compound; space group; case; method; result
Ta-Nb-Fe compound Ta4Nb3Fe; P4/mmm; -; r2SCAN; "energy above hull 41 meV/atom; cohesive energy 6.96 eV/atom; states at Fermi level 1.05 per eV per atom; unenhanced Sommerfeld coefficient 19.76 mJ/(mol K²); density 12.81 g/cm³; formation energy with spin-orbit coupling 0.006 eV/atom"
MoAu3Te4 (molybdenum gold telluride); P-43m; with the lattice vectors of MoCu3Te4; PBEsol+DMFT; electronic heat capacity coefficient γ 32.048 mJ/(mol K²)
Sr2NiRuO6; P4/mnc; -; r2SCAN+U; "energy above hull 10 meV/atom; states at Fermi level 0.46 per eV per atom; unenhanced Sommerfeld coefficient 10.9 mJ/(mol K²); density 5.95 g/cm³"
Mg-Pt-Ag compound MgPt5Ag2; I4/mmm; -; r2SCAN; "energy above hull 50 meV/atom; cohesive energy 4.79 eV/atom; states at Fermi level 0.84 per eV per atom; unenhanced Sommerfeld coefficient 15.84 mJ/(mol K²); density 16.09 g/cm³; formation energy with spin-orbit coupling -0.279 eV/atom"
YNiSi2 (yttrium nickel silicide); R-3m; -; PBEsol+DMFT; electronic heat capacity coefficient γ 3.180 mJ/(mol K²)
Nb-V-Fe compound NbVFe2; P4/mmm; -; r2SCAN; "energy above hull 103 meV/atom; cohesive energy 5.10 eV/atom; states at Fermi level 0.74 per eV per atom; unenhanced Sommerfeld coefficient 7.00 mJ/(mol K²); density 7.77 g/cm³"
LiCeO2; P21/c; -; r2SCAN+U; "isochoric heat capacity (50 K) 12.0 J/(mol K); isochoric heat capacity (100 K) 34.8 J/(mol K); isochoric heat capacity (200 K) 67.2 J/(mol K); isochoric heat capacity (298 K) 81.6 J/(mol K); isochoric heat capacity (600 K) 94.4 J/(mol K); isochoric heat capacity (1000 K) 98.0 J/(mol K)"
NaNpMoO6; P-31c; -; r2SCAN; "energy above hull 151 meV/atom; cohesive energy 5.61 eV/atom; states at Fermi level 0.08 per eV per atom; unenhanced Sommerfeld coefficient 1.62 mJ/(mol K²); density 5.96 g/cm³; formation energy with spin-orbit coupling -2.513 eV/atom"
RhSbO4; P2_1/c; -; r2SCAN; "vibrational entropy (50 K) 3.6 J/(mol K); vibrational entropy (100 K) 19.2 J/(mol K); vibrational entropy (200 K) 60.6 J/(mol K); vibrational entropy (298 K) 98.4 J/(mol K); vibrational entropy (600 K) 184.8 J/(mol K); vibrational entropy (1000 K) 256.8 J/(mol K)"
Ag2NiCr2Se6 (silver nickel chromium selenide); C2/m; -; r2SCAN; "vibrational entropy (50 K) 64 J/(mol K); vibrational entropy (100 K) 164 J/(mol K); vibrational entropy (200 K) 317 J/(mol K); vibrational entropy (298 K) 418 J/(mol K); vibrational entropy (600 K) 605 J/(mol K); vibrational entropy (1000 K) 744 J/(mol K)"
Pd9Ni2Se (palladium nickel selenide); P4/mmm; -; PBEsol+DMFT; electronic heat capacity coefficient γ 45.34 mJ/(mol K²)
Sc2GeSe; R-3m; -; r2SCAN; "vibrational entropy (50 K) 7.6 J/(mol K); vibrational entropy (100 K) 35.6 J/(mol K); vibrational entropy (200 K) 87.6 J/(mol K); vibrational entropy (298 K) 124.0 J/(mol K); vibrational entropy (600 K) 191.2 J/(mol K); vibrational entropy (1000 K) 241.6 J/(mol K)"
Ta-Nb-Rh-Cu compound TaNbRhCu; Pmmm; -; r2SCAN; "energy above hull 100 meV/atom; cohesive energy 6.13 eV/atom; states at Fermi level 0.72 per eV per atom; unenhanced Sommerfeld coefficient 6.84 mJ/(mol K²); density 12.07 g/cm³; formation energy with spin-orbit coupling -0.204 eV/atom"
MgBeSi2As4; I-4; -; r2SCAN; "vibrational entropy (50 K) 17.6 J/(mol K); vibrational entropy (100 K) 59.2 J/(mol K); vibrational entropy (200 K) 140.8 J/(mol K); vibrational entropy (298 K) 204.0 J/(mol K); vibrational entropy (600 K) 332.8 J/(mol K); vibrational entropy (1000 K) 432.0 J/(mol K)"
BaCa2Sb2 (barium calcium antimonide); P-3m1; -; r2SCAN+rVV10; "isochoric heat capacity (50 K) 58.5 J/(mol K); isochoric heat capacity (100 K) 97.0 J/(mol K); isochoric heat capacity (200 K) 116.5 J/(mol K); isochoric heat capacity (298 K) 121.0 J/(mol K); isochoric heat capacity (600 K) 123.5 J/(mol K); isochoric heat capacity (1000 K) 124.5 J/(mol K)"
YFeB; P4/nmm; (100) surface, 3.5 Å film; PBEsol+DMFT; electronic heat capacity coefficient γ 7.458 mJ/(mol K²)
Al2Ge2O7; P-1; -; r2SCAN, quasi-harmonic to first order, at constant pressure, with the electrons' part, if any; heat capacity at constant pressure at 300 K by r2SCAN 184 J/(mol K)
Ni2FeGe; F-43m; -; r2SCAN; "energy above hull 111 meV/atom; cohesive energy 4.55 eV/atom; states at Fermi level 0.42 per eV per atom; unenhanced Sommerfeld coefficient 3.96 mJ/(mol K²); density 8.89 g/cm³"
AlSiCN; P3m1; -; r2SCAN, harmonic; "ratio of the lowest phonon gap's upper edge to its lower (1 if there is no gap) by r2SCAN 1.07; zero-point energy by r2SCAN 105.1 meV per atom; vibrational entropy at 298 K by r2SCAN 36.4 J/(mol K)"
Th4CSe3; Cmmm; -; r2SCAN; "energy above hull 47 meV/atom; cohesive energy 6.32 eV/atom; states at Fermi level 0.66 per eV per atom; unenhanced Sommerfeld coefficient 12.48 mJ/(mol K²); density 9.86 g/cm³; formation energy with spin-orbit coupling -1.440 eV/atom"
BaGe3 (barium germanide); P6_3/mmc; -; r2SCAN; "vibrational entropy (50 K) 30.0 J/(mol K); vibrational entropy (100 K) 75.6 J/(mol K); vibrational entropy (200 K) 136.4 J/(mol K); vibrational entropy (298 K) 174.8 J/(mol K); vibrational entropy (600 K) 243.2 J/(mol K); vibrational entropy (1000 K) 294.0 J/(mol K)"
Mg4Pd3As; R-3m; -; r2SCAN; "energy above hull 112 meV/atom; cohesive energy 3.37 eV/atom; states at Fermi level 0.33 per eV per atom; unenhanced Sommerfeld coefficient 6.16 mJ/(mol K²); density 6.16 g/cm³"
Pd-Co-In compound Pd2Co3In3; P-62m; -; PBEsol+DMFT; electronic heat capacity coefficient γ 241.28 mJ/(mol K²)
Ba13Mg2; P-1; -; r2SCAN; "energy above hull 21 meV/atom; cohesive energy 1.99 eV/atom; states at Fermi level 0.83 per eV per atom; unenhanced Sommerfeld coefficient 29.4 mJ/(mol K²); density 3.34 g/cm³"